Calculated properties

trigonal manganese niobium oxide (Mn4Nb2O9) (P-3c1) was studied in r2SCANh, where its Mn spin moment equals 4.18 μB. As measured, it has an ordered moment of 5 μB (trigonal, for Mn, 4.2 K).